First-principles data

r2SCAN run on BeSnO3 in Cmcm, #63 finished: electronic permittivity by r2SCAN = 3.59
r2SCAN run on Ag2SiSeS2 in Cmc21, #36 finished: electronic permittivity by r2SCAN = 6.64
r2SCAN run on K15N16O16ClF32 in P1, #1 finished: electronic permittivity by r2SCAN = 2.27
r2SCAN run on K8Pb3MgCl16 in C2/m, #12 finished: electronic permittivity by r2SCAN = 2.80
r2SCAN run on Be5Al13C4N11 in P3m1, #156 finished: electronic permittivity by r2SCAN = 4.85
r2SCAN run on Cs2SnBr2F2 in Pnma, #62 finished: electronic permittivity by r2SCAN = 2.99
r2SCAN run on Ba3Lu4O9 in R3, #146 finished: electronic permittivity by r2SCAN = 4.01
r2SCAN run on ScTaO4 in I-4m2 finished: electronic permittivity by r2SCAN = 4.36
r2SCAN run on RuSiSe in Pmn21, #31 finished: electronic permittivity by r2SCAN = 17.72
r2SCAN run on KAg2SbS4 in I-42m, #121 finished: electronic permittivity by r2SCAN = 6.07
r2SCAN run on calcite-type GaBO3 in R-3c, #167 finished: electronic permittivity by r2SCAN = 3.46
r2SCAN run on MgIn2Se2S2 in Imma, #74 finished: electronic permittivity by r2SCAN = 7.14
r2SCAN run on LiAl3SnSb2 in Imm2, #44 finished: electronic permittivity by r2SCAN = 12.34
r2SCAN run on K2HgTe in Fm-3m, #225 finished: electronic permittivity by r2SCAN = 6.07